Simulation summary

SbTe₂ (Cmce) was studied in r2SCAN+rVV10, where its EFG V_zz (Sb) equals -7.69 ×10²¹ V/m², its η of the EFG at Sb equals 0.84, its Sb NQCC (absolute value) equals 101 MHz, its highest pure quadrupole resonance frequency of antimony equals 27.4 MHz, its EFG V_zz (Te) equals -24.7 ×10²¹ V/m² and its η of the EFG at Te equals 0.24. NiTeS (P3m1) was studied in r2SCAN+rVV10, where its EFG V_zz (Ni) equals 1.76 ×10²¹ V/m², its η of the EFG at Ni equals 0.00, its Ni NQCC (absolute value) equals 6.91 MHz, its highest pure quadrupole resonance frequency of nickel equals 3.45 MHz, its EFG V_zz (Te) equals 3.27 ×10²¹ V/m² and its η of the EFG at Te equals 0.00. Within r2SCAN+rVV10, Li₂CaThTe₄ (P2/m) is found to have an EFG V_zz (Ca) of 0.43 ×10²¹ V/m², a η of the EFG at Ca of 0.02, a Ca NQCC (absolute value) of 0.422 MHz, a highest pure quadrupole resonance frequency of calcium of 0.090 MHz, an EFG V_zz (Th) of -11.5 ×10²¹ V/m² and a η of the EFG at Th of 0.34. Within r2SCAN+rVV10, LaPS4 (P21/m) is found to have an EFG V_zz (La) of 7.13 ×10²¹ V/m², a η of the EFG at La of 0.93, a La NQCC (absolute value) of 35.5 MHz, a highest pure quadrupole resonance frequency of lanthanum of 6.90 MHz, an EFG V_zz (P) of -2.08 ×10²¹ V/m² and a η of the EFG at P of 0.59. Within r2SCAN, YMgZn (Pnma) is found to have an EFG V_zz (Zn) of -1.20 ×10²¹ V/m², a η of the EFG at Zn of 1, a Zn NQCC (absolute value) of 3.55 MHz and a highest pure quadrupole resonance frequency of zinc of 0.939 MHz. Sr₂RhGa₃ (P6₃/mmc) was studied in r2SCAN, where its EFG V_zz (Sr) equals 3.76 ×10²¹ V/m², its η of the EFG at Sr equals 0.00, its Sr NQCC (absolute value) equals 27.8 MHz, its highest pure quadrupole resonance frequency of strontium equals 4.63 MHz, its EFG V_zz (Rh) equals -2.64 ×10²¹ V/m² and its η of the EFG at Rh equals 0.00. Within r2SCAN, LaYMn₄Si₄ (P4/mmm) is found to have an EFG V_zz (Mn) of 0.29 ×10²¹ V/m², a η of the EFG at Mn of 0.45, a Mn NQCC (absolute value) of 2.35 MHz and a highest pure quadrupole resonance frequency of manganese of 0.678 MHz. YIrH₆ (R3̄m) was studied in r2SCAN, where its EFG V_zz (Y) equals 2.13 ×10²¹ V/m², its η of the EFG at Y equals 0.00, its EFG V_zz (H) equals 1.25 ×10²¹ V/m², its η of the EFG at H equals 0.27, its H NQCC (absolute value) equals 0.087 MHz and its highest pure quadrupole resonance frequency of hydrogen equals 0.071 MHz. Sc₄MgRh (F4̄3m) was studied in r2SCAN, where its EFG V_zz (Mg) equals -0.29 ×10²¹ V/m², its η of the EFG at Mg equals 0.00, its Mg NQCC (absolute value) equals 1.40 MHz, its highest pure quadrupole resonance frequency of magnesium equals 0.420 MHz, its EFG V_zz (Rh) equals 12.6 ×10²¹ V/m² and its η of the EFG at Rh equals 0.00. La₂Ru₅Si₄ (Fmmm) was studied in r2SCAN, where its EFG V_zz (La) equals 20.1 ×10²¹ V/m², its η of the EFG at La equals 0.56, its La NQCC (absolute value) equals 100 MHz, its highest pure quadrupole resonance frequency of lanthanum equals 20.8 MHz, its EFG V_zz (Si) equals 3.88 ×10²¹ V/m² and its η of the EFG at Si equals 0.71. Cr₂Ni₃Pt₄ (C2/m) was studied in r2SCAN, where its EFG V_zz (Cr) equals 0.96 ×10²¹ V/m², its Cr NQCC (absolute value) equals 3.47 MHz and its highest pure quadrupole resonance frequency of chromium equals 1.78 MHz. Within r2SCAN+rVV10, RbCaYBr₆ (P3̄1c) is found to have an EFG V_zz (Rb) of -0.114 ×10²¹ V/m², a η of the EFG at Rb of 0.00, a Rb NQCC (absolute value) of 0.367 MHz, a highest pure quadrupole resonance frequency of rubidium of 0.183 MHz, an EFG V_zz (Ca) of 0.077 ×10²¹ V/m² and a η of the EFG at Ca of 0.00. Within r2SCAN+rVV10, CsSnAs (C2/m) is found to have an EFG V_zz (As) of -8.36 ×10²¹ V/m², a η of the EFG at As of 0.83, an As NQCC (absolute value) of 62.8 MHz and a highest pure quadrupole resonance frequency of arsenic of 34.8 MHz. K3Mo2Br9 (P63/m) was studied in r2SCAN+U+rVV10, where its EFG V_zz (Mo) equals -0.037 ×10²¹ V/m², its η of the EFG at Mo equals 0.91, its Mo NQCC (absolute value) equals 0.020 MHz and its highest pure quadrupole resonance frequency of molybdenum equals 0.005 MHz. Within r2SCAN, Na₂Rh₂GeS₆ (C2/m) is found to have an EFG V_zz (Na) of -0.36 ×10²¹ V/m², a η of the EFG at Na of 0.24, a Na NQCC (absolute value) of 0.916 MHz, a highest pure quadrupole resonance frequency of sodium of 0.462 MHz, an EFG V_zz (Rh) of 2.48 ×10²¹ V/m² and a η of the EFG at Rh of 0.39. BeRe2O8 (P-3m1) was studied in r2SCAN+rVV10, where its EFG V_zz (Be) equals -0.005 ×10²¹ V/m², its η of the EFG at Be equals 0.00, its Be NQCC (absolute value) equals 0.0066 MHz, its highest pure quadrupole resonance frequency of beryllium equals 0.0033 MHz, its EFG V_zz (Re) equals -1.07 ×10²¹ V/m² and its η of the EFG at Re equals 0.00. Within r2SCAN, Ti₃TaNb₄ (Immm) is found to have an EFG V_zz (Ta) of -1.18 ×10²¹ V/m², a η of the EFG at Ta of 0.56, a Ta NQCC (absolute value) of 90.2 MHz and a highest pure quadrupole resonance frequency of tantalum of 18.7 MHz. Within r2SCAN+U, BaCuCr2O8 (P-1) is found to have an EFG V_zz (Ba) of 3.41 ×10²¹ V/m², a η of the EFG at Ba of 0.83, a Ba NQCC (absolute value) of 19.4 MHz, a highest pure quadrupole resonance frequency of barium of 10.8 MHz, an EFG V_zz (Cu) of -20.5 ×10²¹ V/m² and a η of the EFG at Cu of 0.03. LaRhIrO₆ (P3̄1c) was studied in r2SCAN, where its EFG V_zz (La) equals -7.63 ×10²¹ V/m², its η of the EFG at La equals 0.00, its La NQCC (absolute value) equals 38.0 MHz, its highest pure quadrupole resonance frequency of lanthanum equals 8.15 MHz and its η of the EFG at Rh equals 0.00. CaMn₃Br₈ (R3̄m) was studied in r2SCAN+U+rVV10, where its EFG V_zz (Ca) equals 0.61 ×10²¹ V/m², its η of the EFG at Ca equals 0.00, its Ca NQCC (absolute value) equals 0.605 MHz, its highest pure quadrupole resonance frequency of calcium equals 0.130 MHz, its EFG V_zz (Mn) equals 0.79 ×10²¹ V/m² and its η of the EFG at Mn equals 0.85. Within r2SCAN, ZrSnTe (P4/nmm) is found to have an EFG V_zz (Zr) of -5.89 ×10²¹ V/m², a η of the EFG at Zr of 0.00, a Zr NQCC (absolute value) of 25.0 MHz, a highest pure quadrupole resonance frequency of zirconium of 7.51 MHz, an EFG V_zz (Sn) of -18.7 ×10²¹ V/m² and a η of the EFG at Sn of 0.00. Within r2SCAN+U+rVV10, NaTlNiCl6 (P-31c) is found to have an EFG V_zz (Na) of -0.133 ×10²¹ V/m², a η of the EFG at Na of 0.00, a Na NQCC (absolute value) of 0.334 MHz, a highest pure quadrupole resonance frequency of sodium of 0.167 MHz, an EFG V_zz (Tl) of 4.40 ×10²¹ V/m² and a η of the EFG at Tl of 0.00. C20H12CuN2O4 (P21/c) was studied in r2SCAN+rVV10, where its EFG V_zz (N) equals -5.56 ×10²¹ V/m², its η of the EFG at N equals 0.02, its N NQCC (absolute value) equals 2.75 MHz, its highest pure quadrupole resonance frequency of nitrogen equals 2.07 MHz, its EFG V_zz (Cu) equals -5.29 ×10²¹ V/m² and its η of the EFG at Cu equals 0.28. Cr₃MnAl₂ (P4mm) was studied in r2SCAN, where its EFG V_zz (Mn) equals -0.53 ×10²¹ V/m², its η of the EFG at Mn equals 0.00, its Mn NQCC (absolute value) equals 4.24 MHz and its highest pure quadrupole resonance frequency of manganese equals 1.27 MHz. YCo₄Sn₂Ge₄ (I4̄2m) was studied in r2SCAN, where its EFG V_zz (Sn) equals 26.1 ×10²¹ V/m², its η of the EFG at Sn equals 0.00, its EFG V_zz (Ge) equals -15.6 ×10²¹ V/m², its η of the EFG at Ge equals 0.27, its Ge NQCC (absolute value) equals 74.1 MHz and its highest pure quadrupole resonance frequency of germanium equals 12.3 MHz. Ca6Ag5Sn (Immm) was studied in r2SCAN, where its EFG V_zz (Sn) equals -7.09 ×10²¹ V/m² and its η of the EFG at Sn equals 0.38. Within r2SCAN, LaRhIrGa2 (P4/nmm) is found to have an EFG V_zz (La) of 1.08 ×10²¹ V/m², a η of the EFG at La of 0.00, a La NQCC (absolute value) of 5.38 MHz, a highest pure quadrupole resonance frequency of lanthanum of 1.15 MHz, an EFG V_zz (Rh) of 11.5 ×10²¹ V/m² and a η of the EFG at Rh of 0.00. Within r2SCAN, Zr4InC2Sb (P-6m2) is found to have an EFG V_zz (Sb) of -23.4 ×10²¹ V/m², a η of the EFG at Sb of 0.00, a Sb NQCC (absolute value) of 307 MHz and a highest pure quadrupole resonance frequency of antimony of 92.0 MHz. Mg₂HgZnSe₄ (I4̄2m) was studied in r2SCAN+rVV10, where its EFG V_zz (Mg) equals 0.083 ×10²¹ V/m², its η of the EFG at Mg equals 0.00, its Mg NQCC (absolute value) equals 0.398 MHz, its highest pure quadrupole resonance frequency of magnesium equals 0.119 MHz, its EFG V_zz (Zn) equals -0.63 ×10²¹ V/m² and its η of the EFG at Zn equals 0.00. MgNi2O4 (Cmcm) was studied in r2SCAN+U, where its EFG V_zz (Mg) equals 2.05 ×10²¹ V/m², its η of the EFG at Mg equals 0.41, its Mg NQCC (absolute value) equals 9.86 MHz, its highest pure quadrupole resonance frequency of magnesium equals 2.87 MHz, its EFG V_zz (Ni) equals -1.51 ×10²¹ V/m² and its η of the EFG at Ni equals 0.20. Within r2SCAN, GdRuIrSi₂ (I4̄m2) is found to have an EFG V_zz (Si) of 1.36 ×10²¹ V/m² and a η of the EFG at Si of 0.53. Sr2ZnO3 (C2/c) was studied in r2SCAN, where its EFG V_zz (Zn) equals 3.85 ×10²¹ V/m², its η of the EFG at Zn equals 0.99, its Zn NQCC (absolute value) equals 11.4 MHz and its highest pure quadrupole resonance frequency of zinc equals 3.01 MHz.